Calculated properties

NiO3Si (R-3) / GGA-PBEsol / ΔEf: -1.9 eV atom⁻¹
Cd2MgS2Se2Zn (Pm) / r²SCAN / mean high-frequency relative permittivity: 5.424 / static refractive index n(0) averaged over directions: 2.329
Rb4Re6S13 (C2/c) / r²SCAN+rVV10 / S–S nearest-neighbor distance: 2.10 Å / nearest-neighbour bond length d(Re–S): 2.39 Å / nearest-neighbour bond length d(Rb–S): 3.16 Å
Mn5O13Sr5 (P4/m) / v2-sregTM (remark: not the ground state) / density of states N(E) averaged over approximately EF ± 0.4 eV: 0.080 states/eV per atom / spin polarization near EF: 97.34 % / maximum local spin moment: 3.490 μ_B
orthorhombic BeSiN2 (Pna21) / DD-RSH-CAM / theoretical E_gap: 7.5 eV
CHfNTa (R3m) / r²SCAN / theoretical density: 14.01 g/cc / atomization energy per atom: 7.93 eV atom⁻¹ / electronic DOS g(EF): 0.285 per eV per atom
Ge3O8Sn (P-421m) / an optimally tuned hybrid (PBE-based) / optimally tuned αSR: 26.4 % / position variance ⟨r²⟩ − ⟨r⟩² of the tuning Wannier function: 0.79 Å²
AgBa2Sb (Amm2) / r²SCAN+rVV10 / average partial charge on barium by Bader partitioning: 1.22 e / average partial charge on silver by Bader partitioning: -0.94 e / average partial charge on antimony by Bader partitioning: -1.51 e
Gd2O4SiTe (Pbcm) / r²SCAN / E_hull: 0.0 meV/atom / atomization energy per atom: 6.42 eV atom⁻¹ / theoretical density: 7.29 g/cc / energy of formation including the spin-orbit interaction: -3.123 eV atom⁻¹
O2Si (P6322) / r²SCAN / refractive index for light polarized perpendicular to the c axis: 1.444 / index of refraction for c-polarized light: 1.448; vs experiment: O2Si (quartz, P3121): refractive index = 1.54 (in the basal plane, typical value), refractive index = 1.553 (at 589 nm, along c, rose quartz)
BiGa3 (P4mm) / r²SCAN / ρλ product along the least favorable axis: 14.1 ×10⁻¹⁶ Ω m²
Al9BCaHfO18 (P63/m) / r²SCAN / volume: 9 Å³ per atom
GeSe (R3m) / r²SCAN / upper limit on the depth of the polar energy well: 32.5 meV/atom / energy of the nonpolar reference structure relative to the polar phase: 32.5 meV/atom
GaMgN2Ti4 (P-6m2) / r²SCAN / average QTAIM atomic volume of Mg: 8.0 Å3 / average QTAIM atomic volume of Ti: 14.1 Å3 / average QTAIM atomic volume of Ga: 21.0 Å3 / average QTAIM atomic volume of N: 11.6 Å3
Cd3Te4Zn (P-43m), Zn-on-Cd antisite defect (ZnCd), at the chemical potential limit most favorable to the defect / r²SCAN+rVV10 with HSE06 band edges / midgap formation energy: 0.04 eV
C4MoTi3 (I4/mmm) / r²SCAN+SOC / ΔEf: -0.8 eV atom⁻¹
Co2HfIn (P4/mmm) / r²SCAN + spin-orbit coupling / local orbital moment on Co for spin quantisation along the c axis: 0.057 μ_B / cobalt orbital moment m_orb for S ∥ a: 0.065 μ_B
MgSiSr (Pnma), holes / r²SCAN + spin-orbit coupling (remark: The undoped crystal's own electrons and holes change the coefficient by 10 μV/K or more up to 10¹⁸ per cm³ at 300 K, up to 10¹⁹ at 600 K and up to 10²⁰ at 900 K, and the second set's often at heavier doping and lower temperature too. Those values, of which some even have their sign reversed, hang on the gap, and on giving electrons and holes the same relaxation time. r2SCAN usually makes a gap too narrow. HSE06 gives these bands a gap of 0.35 eV) / thermoelectric power at room temperature and a carrier density of 1e+18 cm⁻³: 416 μV K⁻¹ / thermoelectric power at room temperature and a carrier density of 1e+19 cm⁻³: 259 μV K⁻¹ / thermoelectric power at room temperature and a carrier density of 1e+20 cm⁻³: 117 μV K⁻¹ / thermoelectric power at room temperature and a carrier density of 1e+21 cm⁻³: 36 μV K⁻¹
LiZr2N3 (Immm) / HSE / theoretical direct gap Eg^dir: 1.71 eV / theoretical E_gap with SO coupling: 1.60 eV
L12 Mn3Sb (Pm-3m) / r²SCAN / volume: 16 Å³ per atom
BiPd2Sc (Fm-3m) / HSE / theoretical E_gap: 0.0 eV
AgBO2 (Cc) / r²SCAN / stiffness matrix element C44: 13.7 GPa / stiffness matrix element C55: 14.0 GPa / stiffness matrix element C66: 7.5 GPa / stiffness matrix element C15: 3.7 GPa / stiffness matrix element C25: -6.6 GPa / stiffness matrix element C35: -12.0 GPa
2H-S2W, +3.6% [0001]/[11-20] shear strain / HSE06+D3(BJ) / theoretical E_gap: 1.6 eV; vs experiment: S2W (P63/mmc): band gap = 1.3 eV (single crystal, p-type)
CsKLi2Se4Zr (P2), -3% uniaxial strain parallel to [100] / r²SCAN / d_max from K to its first coordination shell: 4.437 Å / mean ε_trans: 0.704 %